| Crystal | Symmetry | Method | Remark | Result |
|---|---|---|---|---|
| chalcopyrite manganese germanium diphosphide | - | AM05 | in its own antiferromagnetic order | net magnetic moment 0.00 μB per formula unit |
| Sc$_{4}$PdPt$_{2}$ | I4/mmm, #139 | DFT (r2SCAN) | - | total spin moment 0.00 μB/formula unit |
| NaLiMnO$_{2}$ | Amm2, #38 | DFT-PBEsol | - | total spin moment 0.00 μB/formula unit |
| TlCu$_{6}$O$_{8}$I | Fm-3m, #225 | DFT (r2SCAN) | - | M$_{tot}$ 3.98 μB per formula unit |
| Rb2AuAs | Cmcm | r2SCAN+rVV10 | - | total magnetic moment per formula unit 0.00 μB |
| FePSe$_{4}$ | C2/m, #12 | rev-vdW-DF2 | another spin order may be lower | net moment per formula unit 0.93 μB |
| cobalt(II) oxide (CoO) | P4$_{2}$/mmc, #131 | DFT (LDA) | - | total spin moment 0.48 μB per formula unit |
| CuBeGaSe$_{3}$ | Cm, #8 | hybrid DFT (HSE06) | - | total spin moment 0.00 μB per formula unit |
| K2Li2ZrTe4 | C2/m | DFT (r2SCAN) | - | total spin moment 0.00 μB per formula unit |
| YCoSn$_{3}$ | Cmmm, #65 | DFT (r2SCAN) | - | total magnetic moment 0.00 μB per formula unit |
| BaCu$_{3}$NbO$_{5}$ | P222$_{1}$, #17 | hybrid DFT (HSE06) | - | total magnetic moment 0.00 μB per formula unit |
| Fe$_{2}$ZnAl | I-4m2, #119 | PBEsol+SOC | another spin order may be lower | magnetic moment 4.39 μB per formula unit |
| Sr16Ti6IrTaO32 | P4/mmm | r2SCANh | - | total spin moment 0.00 μB per formula unit |
| RbNaCa2I6 | P-31m | r2SCAN+rVV10 | - | magnetic moment 0.00 μB per formula unit |
| NaCa$_{3}$Gd$_{4}$Ti$_{3}$Ta$_{4}$NbO$_{28}$ | P2/m, #10 | DFT (r2SCAN) | - | total magnetic moment per formula unit 0.00 μB |
| PdFeCo$_{3}$Ni$_{3}$ | P4mm, #99 | DFT-PBE | another spin order may be lower | total magnetic moment per formula unit 10.04 μB |
| CsNiCrF$_{6}$ | Imma, #74 | r2SCAN+U | the magnetic order is undecided | total magnetic moment 0.00 μB/formula unit |
| Fr$_{2}$Mn$_{2}$Br$_{5}$Cl | Amm2, #38 | hybrid DFT (HSE06) | not the ground state | total spin moment 10.0 μB per formula unit |
| NdMg$_{7}$ | Fm-3m, #225 | DFT-PBE | 4f moments left out | magnetic moment 1.91 μB/formula unit |
| Li$_{3}$Fe$_{5}$O$_{8}$ | C2/m, #12 | r2SCAN+U | - | total magnetic moment per formula unit 15.00 μB |
| orthorhombic perovskite TiFeO$_{3}$ | - | DFT-PBEsol | other calculations of this phase find no net moment | total magnetic moment 4.0 μB/formula unit |
| Ni$_{2}$Cu | P-3m1, #164 | DFT (r2SCAN) | - | total magnetic moment 1.27 μB per formula unit |
| Ti$_{2}$VSSe$_{5}$ | P3m1, #156 | OFR2 | another spin order may be lower | total magnetic moment per formula unit 1.06 Bohr magnetons |
| CrRu$_{2}$Pb | R-3m, #166 | DFT (LDA) | - | total spin moment 0.00 μB per formula unit |
| CdI2-type manganese(II) iodide | - | DFT (r2SCAN) | not the ground state | magnetic moment 5.00 μB per formula unit |
| Cs$_{3}$NbO$_{4}$ | P2$_{1}$/m, #11 | DFT (r2SCAN) | - | net moment 0.00 μB/formula unit |
| CrN | P-6m2 | DFT (r2SCAN) | - | net moment per formula unit 0.00 μB |
| manganese selenide (MnSe) | P6$_{3}$/mmc, #194 | RPBE | - | magnetic moment 0.00 μB per formula unit |
| MnFeAl | I4mm, #107 | hybrid DFT (HSE06) | - | magnetic moment per formula unit 5.84 μB |
| cesium strontium fluoride (CsSrF$_{3}$) | Im-3, #204 | DFT (r2SCAN) | - | magnetic moment 0.00 μB per formula unit |
| Cr$_{3}$WSb$_{8}$ | P422, #89 | DFT (LDA) | another spin order may be lower | magnetic moment 7.42 μB per formula unit |
| Sc3InN4 | P63/mmc | DFT (r2SCAN) | - | total magnetic moment 0.00 μB/formula unit |